Computed values

Crystal & Symmetry & Theory & Result \\
\hline
TiZn$_5$ & P2/m & DFT-r2SCAN & unit-cell volume (Z = 1) 86.64 Å³; volume per atom 14.44 Å³ \\
TiNb$_4$Te$_2$S$_6$ & P6$_3$/mmc & DFT-PBEsol & unit-cell volume 483.9 Å³; number of atoms in the cell 26; volume per atom 18.61 Å³ \\